[HISS] Cu3Au-type Ni3In: volume = 12.8 Å³/atom
[HSE] Ta2Nb7 (C2/m): calculated band gap Eg = 0.00 eV
[r²SCAN] GdFe2Si2 (No. 139): volume dependence of the magnetic moment, ∂ln m/∂ln V = 0.29, K = 125 GPa
[HSE] Sc2Ni2O7 (No. 227), Pt_Ni, 1/8 substitution: substitutional energy = 0.54 eV
[HSE] farringtonite trimagnesium phosphate(011), terminated by O over Mg, O, P and O, from the bulk band edges: E_vac − E_CBM = 2.02 eV
[r²SCAN] La2Ni5Ga3 (No. 72): n(Ga 4s) per atom summed over filled states = 1.2, occupied Ga 4s band center relative to the Fermi level = -6.83 eV, n(Ga 4p) per atom summed over filled states = 2.4, occupied Ga 4p band center relative to the Fermi level = -2.93 eV
[r²SCAN] SrZnS2 (No. 62): elastic stiffness constant C44 = 25.0 GPa, elastic stiffness constant C55 = 17.1 GPa, elastic stiffness constant C66 = 28.3 GPa
[r²SCAN] MoBe12(110) (No. 139): surface formation energy = 2.50 J m-2
[r²SCAN+rVV10] FrLiSe (No. 129): ΔEf = -1.35 eV atom⁻¹
[r²SCAN] Ca2Ga1.786Al0.214O5 (No. 46), random alloy: volume = 12.0 Å³/atom
[r²SCAN+rVV10] C9H11BO4 (No. 2): ΔEf = -0.43 eV atom⁻¹
[r²SCAN] ordered Hg0.5Zn0.5Se (No. 186): G_Hill = 19.47 GPa, E_VRH = 52.31 GPa, stiffness matrix element C11 = 78.39 GPa, stiffness matrix element C12 = 42.84 GPa, stiffness matrix element C13 = 39.34 GPa